## scandium orthoniobate in Pnc2, orthorhombic
HSE06 hybrid DFT results
cell volume (Z = 2): 139.3 Å³

## AlAs₃Ga₃Sb in R3m, rhombohedral
PET-OMat-S+D3(BJ) (machine-learned potential) results
unit cell volume (hexagonal axes): 584.3 Å³
number of formula units Z: 3

## GeO₃Ti in R-3, rhombohedral
r2SCANh results
cell volume (hexagonal axes, Z = 6): 437.1 Å³

## AlBa₂Zn in P4/mmm, tetragonal
PET-OMat-S (machine-learned potential) results
cell volume V (Z = 1): 142.2 Å³
volume per atom: 35.55 Å³

## AlNi₂ in I4/mcm, tetragonal
DFT (PBEsol) results
conventional cell volume: 142.6 Å³
number of atoms in the cell: 12

## Be₂CaSb₂ in P-3m1, trigonal
r2SCAN+rVV10 results
conventional cell volume: 109.7 Å³
number of atoms in the cell: 5

## NiPt in Pm-3m, cubic
DFT (PBEsol) results
cell volume V (2 atoms): 25.50 Å³

## Co₄Ge₄Nb₂Ti in Imm2, orthorhombic
MACE-MPA-0 (machine-learned potential) results
cell volume: 307.6 Å³
number of formula units Z: 2
volume per atom: 13.98 Å³